| compound | symmetry | case | functional | remark | result |
|---|---|---|---|---|---|
| cubic BN | - | pair made of carbon substituting for boron and a vacancy on the boron sublattice (C_B–V_B) | HSE06 hybrid DFT | shallow levels aren't counted | highest stable charge 1 e; lowest stable charge -2 e |
| alpha-quartz SiO2 | - | pair made of zirconium substituting for silicon and a vacancy on the oxygen sublattice (Zr_Si–V_O) | HSE06 hybrid DFT | Zr_Si–v_O(+2) may not be converged; shallow levels aren't counted | highest stable charge 2 e |
| m-HfO2 | - | pair made of fluorine substituting for oxygen and a hydrogen interstitial (F_O–H_i) | HSE06 hybrid DFT | shallow levels aren't counted | highest stable charge 2 e; lowest stable charge -2 e |
| β-Si3N4 | P63/m | C on N's site next to interstitial H | HSE06 hybrid DFT | shallow levels aren't counted | highest stable charge 2 e; lowest stable charge -2 e |
| α-Al2O3 | R-3c | N on O's site next to Zr on Al's site | HSE06 hybrid DFT | N_O–Zr_Al(+4) may not be converged; the host may rearrange around N_O–Zr_Al(+4); shallow levels aren't counted | highest stable charge 4 e |
| diamond-cubic Ge | Fd-3m | P on Ge's site next to a vacancy of Ge | HSE06 hybrid DFT | shallow levels aren't counted | highest stable charge 0 e; lowest stable charge -3 e |
| zincblende GaP | - | vacancy on the gallium sublattice (V_Ga) | HSE06 hybrid DFT | v_Ga can rearrange into a lower defect; shallow levels aren't counted | highest stable charge 0 e; lowest stable charge -3 e |
| α-GaN | - | pair made of oxygen substituting for nitrogen and interstitial nitrogen (O_N–N_i) | HSE06 hybrid DFT | the host may rearrange around O_N–N_i(+1); shallow levels aren't counted | highest stable charge 1 e |
| wurtzite AlN | P63mc | boron substituting for aluminum (B_Al) | HSE06 hybrid DFT | shallow levels aren't counted | highest stable charge 1 e; lowest stable charge 0 e |
| 4H-SiC | - | pair made of an oxygen interstitial and an oxygen interstitial (O_i–O_i) | HSE06 hybrid DFT | O_i–O_i(+2) can rearrange into a lower defect; shallow levels aren't counted | highest stable charge 2 e |
| monoclinic ZrO2 | P21/c | Ca on Zr's site next to Y on Zr's site | HSE06 hybrid DFT | the host may rearrange around Ca_Zr–Y_Zr(0); shallow levels aren't counted | highest stable charge 0 e |
| cubic InP | F-43m | pair made of phosphorus on the indium site and tin substituting for indium (P_In–Sn_In) | HSE06 hybrid DFT | shallow levels aren't counted | highest stable charge 3 e; lowest stable charge 1 e |
| MgO | Fm-3m | Li on Mg's site next to Sc on Mg's site | HSE06 hybrid DFT | shallow levels aren't counted | highest stable charge 1 e; lowest stable charge 0 e |
| 2H-WS2 | - | pair made of nitrogen substituting for sulfur and niobium substituting for tungsten (N_S–Nb_W) | HSE06 hybrid DFT | shallow levels aren't counted | highest stable charge 0 e; lowest stable charge -2 e |
| hafnon (HfSiO4) | - | vacancy on the silicon sublattice (V_Si) | HSE06 hybrid DFT | v_Si(+2) can rearrange into a lower defect; the host may rearrange around v_Si(+2); v_Si can rearrange into a lower defect; shallow levels aren't counted | highest stable charge 2 e |
| hexagonal La2O3 | P-3m1 | Zr on La's site next to interstitial H | HSE06 hybrid DFT | shallow levels aren't counted | highest stable charge 2 e; lowest stable charge -2 e |